Computed values

r2SCAN+rVV10 gives C11H12N2O2 (space group P-1) a nearest neighbours (C–H) of 1.08 Å, a nearest neighbours (C–O) of 1.22 Å, a nearest neighbours (N–N) of 1.31 Å, a nearest neighbours (O–N) of 1.36 Å and a nearest neighbours (C–C) of 1.39 Å.
r2SCAN gives CaZrTiIr2 (space group I-4m2) a nearest neighbours (Ir–Ir) of 2.57 Å, a nearest neighbours (Ti–Ir) of 2.63 Å, a nearest neighbours (Zr–Ir) of 2.63 Å and a nearest neighbours (Ca–Ir) of 3.35 Å.
r2SCAN+rVV10 predicts that C14H18Cl2CrN2 (space group P-1) has a nearest neighbours (H–C) of 1.08 Å, a nearest neighbours (N–C) of 1.35 Å, a nearest neighbours (N–Cr) of 2.09 Å and a nearest neighbours (Cr–Cl) of 2.34 Å.
r2SCAN predicts that the Ta-Rh-Pt compound Ta6RhPt5 (space group Immm) has a nearest neighbours (Pt–Pt) of 2.80 Å, a nearest neighbours (Ta–Ta) of 2.80 Å and a nearest neighbours (Rh–Pt) of 2.81 Å.
r2SCAN+U+rVV10 predicts that manganese titanium oxide (Mn5TiO12) (space group C2/m) has a nearest neighbours (Mn–O) of 1.90 Å and a nearest neighbours (Ti–O) of 1.96 Å.
r2SCAN+U predicts that HfV2MoO6 (space group R3) has a nearest neighbours (V–O) of 1.98 Å, a nearest neighbours (Hf–O) of 2.03 Å and a nearest neighbours (Mo–O) of 2.13 Å.
r2SCAN gives the Hf-Cu-In compound HfCuIn (space group Cmcm) a nearest neighbours (Hf–Cu) of 2.74 Å and a nearest neighbours (Cu–In) of 2.75 Å.
r2SCAN+rVV10 predicts that O8P2W (space group C2/m) has a nearest neighbours (P–O) of 1.46 Å and a nearest neighbours (W–O) of 1.69 Å.
r2SCAN predicts that lanthanum platinum aluminum silicide (LaPtAlSi2) (space group I4mm) has a nearest neighbours (Pt–Si) of 2.44 Å, a nearest neighbours (Pt–Al) of 2.48 Å and a nearest neighbours (La–Al) of 3.25 Å.
r2SCAN predicts that ytterbium iron rhodium germanide (YbFeRhGe2) (space group I-4m2) has a nearest neighbours (Fe–Ge) of 2.44 Å, a nearest neighbours (Rh–Ge) of 2.44 Å and a nearest neighbours (Yb–Ge) of 3.10 Å.
r2SCAN+rVV10 predicts that strontium yttrium selenide (SrY2Se4) (space group Pnma) has a nearest neighbours (Y–Se) of 2.80 Å and a nearest neighbours (Sr–Se) of 3.19 Å.
r2SCAN predicts that calcium silver zinc fluoride (Ca2AgZnF8) (space group P-1) has a nearest neighbours (Zn–F) of 1.98 Å, a nearest neighbours (Ag–F) of 2.09 Å and a nearest neighbours (Ca–F) of 2.31 Å.
r2SCAN+U+rVV10 gives cesium indium chromium chloride (Cs3InCr2Cl9) (space group P-3m1) a nearest neighbours (Cr–Cl) of 2.48 Å, a nearest neighbours (In–Cl) of 2.69 Å and a nearest neighbours (Cs–Cl) of 3.60 Å.
r2SCAN gives barium silver nitride (Ba3Ag2N) (space group C2/c) a nearest neighbours (Ba–N) of 2.47 Å and a nearest neighbours (Ag–Ag) of 2.84 Å.
r2SCAN predicts that the Ni-Zn compound Ni5Zn4 (space group I4/mmm) has a nearest neighbours (Ni–Zn) of 2.40 Å and a nearest neighbours (Ni–Ni) of 2.49 Å.
r2SCAN gives uranium chromium carbide (UCrC2) (space group Pnma) a nearest neighbours (Cr–C) of 2.05 Å and a nearest neighbours (U–C) of 2.35 Å.
r2SCAN predicts that manganese palladium germanide (MnPd3Ge2) (space group Pnma) has a nearest neighbours (Pd–Ge) of 2.48 Å and a nearest neighbours (Mn–Ge) of 2.70 Å.
r2SCAN gives hafnium palladium hydride (Hf2PdH2) (space group I4/mmm) a nearest neighbours (Hf–H) of 2.07 Å and a nearest neighbours (Hf–Pd) of 2.85 Å.
r2SCAN+rVV10 predicts that Tl3Pu2VSe6 (space group C2/m) has a nearest neighbours (V–Se) of 2.68 Å, a nearest neighbours (Pu–Se) of 2.86 Å and a nearest neighbours (Tl–Se) of 3.24 Å.
r2SCAN predicts that potassium niobium oxide (KNb3O8) (space group Cmcm) has a nearest neighbours (Nb–O) of 1.74 Å and a nearest neighbours (K–O) of 2.76 Å.
r2SCAN predicts that Y2(CN2)NCl (space group Cmmm) has a nearest neighbours (C–N) of 1.22 Å, a nearest neighbours (Y–N) of 2.19 Å and a nearest neighbours (Y–Cl) of 3.13 Å.
r2SCAN gives BaCa2Ag6 (space group P6/mmm) a nearest neighbours (Ag–Ag) of 2.68 Å, a nearest neighbours (Ca–Ag) of 3.35 Å and a nearest neighbours (Ba–Ag) of 3.40 Å.
r2SCAN gives ordered SrAu2Ga0.5Al1.5 (space group P-4m2) a nearest neighbours (Au–Al) of 2.58 Å, a nearest neighbours (Au–Ga) of 2.64 Å and a nearest neighbours (Sr–Au) of 3.41 Å.
r2SCAN+rVV10 predicts that CsGeHgSe3 (space group C2/m) has a nearest neighbours (Ge–Se) of 2.31 Å, a nearest neighbours (Hg–Se) of 2.52 Å and a nearest neighbours (Cs–Se) of 3.50 Å.